{"compound": "calcium borohydride diammoniate(001) surface", "space_group": "Pbcn, #60", "system": "outermost layer H, subsurface H and N", "method": "r2SCAN+rVV10", "cleavage energy per unit area [meV Å⁻²]": 20.7, "isotropic surface stress f (tensile positive) [N/m]": 0.2}
{"compound": "BaMgAg₂V₂O₈", "space_group": "P-3, #147", "system": "+2.25% uniaxial strain along [1-100]", "method": "PET-OMAD-S (machine-learned potential)", "lowest optical phonon frequency at Γ (imaginary shown as negative) [1/cm]": 29.17}
{"compound": "Mg₅CoFe₁₂O₂₄", "space_group": "Imm2, #44", "method": "r2SCAN+U", "G-modulus [GPa]": 74, "elastic modulus (E) [GPa]": 195}
{"compound": "Zr₂VMo₃", "space_group": "R-3m, #166", "method": "DFT-r2SCAN", "interband contribution to ε_2 at 0.5 eV": 74, "interband contribution to ε_2 at 0.75 eV": 46, "interband contribution to ε_2 at 1 eV": 40, "interband contribution to ε_2 at 1.25 eV": 45, "interband contribution to ε_2 at 1.5 eV": 47, "interband contribution to ε_2 at 2 eV": 40}
{"compound": "ScCrFe", "space_group": "C2/m", "method": "DFT-r2SCAN", "3d-projected local density of states at the Fermi level per eV per scandium atom": 0.71, "3d-projected local density of states at the Fermi level per eV per chromium atom": 0.41, "3d-projected local density of states at the Fermi level per eV per iron atom": 0.53}
{"compound": "Sc4BSe3", "space_group": "Cmmm", "method": "DFT-r2SCAN", "electronic density of states at the Fermi level N(E_F) [per eV per atom]": 0.28}
{"compound": "MnNi4Pt", "space_group": "Cmmm", "method": "DFT-r2SCAN", "unscreened free-electron (Drude) plasma energy [eV]": 5.53, "plasmonic quality factor −ε_1/ε_2 at 633 nm": 0.41, "solar energy absorption of an opaque layer [%]": 34, "visible light transmittance of a 10 nm film [%]": 20, "width of the hyperbolic frequency range [eV]": 0.00, "average imaginary part of the interband relative permittivity (800–2500 nm)": 40}
{"compound": "P6₃/mmc Ti₂AlN(0001)/I-42m NiSi₃P₄(102) interface", "method": "r2SCAN+rVV10", "shortest nearest-neighbor distance across the interface [Å]": 2.37, "interface dipole [eV]": -0.10}
{"compound": "Hf₁₀C₆As₅(0001) surface", "space_group": "P-6m2, #187", "method": "DFT-r2SCAN", "specific surface energy [J/m^2]": 0.21}
{"compound": "Mn5Fe5Ga2", "space_group": "C2/m", "method": "DFT-r2SCAN", "G-modulus [GPa]": 55, "elastic modulus (E) [GPa]": 144}
{"compound": "Ba₂TeSe₂", "space_group": "I4/mmm, #139", "system": "Ba vacancy defect, in the growth that favours it most", "method": "r2SCAN+rVV10 with HSE06 band edges", "formation energy ΔE_f with the Fermi level at the center of the bandgap [eV]": 0.42}
{"compound": "amorphous B36Ge34Si30 oxide", "method": "r2SCAN+rVV10", "remark": "a learned potential made the glass", "minimum thermal conductivity κ_min at 300 K from the Cahill model [W/(m·K)]": 0.80, "Cahill-Pohl minimum thermal conductivity at high temperature [W/(m·K)]": 0.86, "longitudinal acoustic velocity [km/s]": 4.31, "transverse sound speed c_T [km/s]": 2.51}